DFT results

When Zr3PdZn8 (R3m) is calculated with r2SCAN, the net spin moment is 0.1 μB/atom.

When Ti2Ga2N (C2/m) is calculated with r2SCAN, the net spin moment is 0.0 μB/atom.

We ran r2SCAN on MnNiSn (F-43m) and found that its net spin moment is 1.2 μB/atom.

We ran rVV10 on HfZrVS6 (Cm) (spins ferromagnetic) and found that its net spin moment is 0.1 μB/atom.